First-principles data

| Crystal | Symmetry | Functional | Remark | Mixing enthalpy with respect to C2 Li2Al2SeS3 and C2 Li2In2SeS3 [meV/atom] |
|---|---|---|---|---|
| Li2AlInSeS3 | P1 | r2SCAN+D4 | doubtful: it includes the strain energy of another functional's geometry | -0.568 |